Calculated properties

crystal	space group	case	method	Sommerfeld parameter γ [mJ/(mol K²)]	experiment
TiC	P-6m2	-	PBEsol+DMFT	0.582	TiC (B1 (NaCl type), Fm-3m): Sommerfeld coefficient 0.51 mJ/(mol K²)
diiron carbide (Fe2C)	I4/mcm	-	PBEsol+DMFT	42.21	-
Ir3Co	Imm2	(100) surface, 4.0 Å film	PBEsol+DMFT	38.552	-
Ti	P6/mmm	-	PBEsol+DMFT	1.968	Ti (P63/mmc): Sommerfeld coefficient 3.32 mJ/(mol K²) (normal state, critically selected value, low-temperature calorimetry)